Calculated properties

## Cr5S4 (I4/m)
r2SCAN results
formation enthalpy: -0.73 eV atom⁻¹

## ordered CaZn0.5Cd0.5As0.5P0.5 (Pm)
PBEsol results
formation enthalpy: -0.72 eV atom⁻¹

## AlLa2N5Sc2 (R3m)
r²SCAN+rVV10 results
remark: doubtful: it includes the strain energy of another functional's geometry
formation enthalpy: -1.59 eV atom⁻¹

## Na2BeGeSe4 (I-4)
r2SCAN results
formation enthalpy: -0.90 eV atom⁻¹

## Al2B2Co3 (Cmmm)
r²SCAN+rVV10 results
remark: doubtful: it includes the strain energy of another functional's geometry
formation enthalpy: -0.33 eV atom⁻¹

## BFeTa (P-62m)
r2SCAN results
formation enthalpy: -0.56 eV atom⁻¹

## BaCaPb (Pnma)
r²SCAN+rVV10 results
formation enthalpy: -0.78 eV atom⁻¹

## CoNiSn8 (C222)
PET-OMat-S (machine-learned potential) results
formation enthalpy: -0.08 eV atom⁻¹